Simulation summary

| formula | symmetry | functional | calculated gap between filled and empty levels [eV] |
|---|---|---|---|
| In5As3S3 | Pm | optB88-vdW | 0.167 |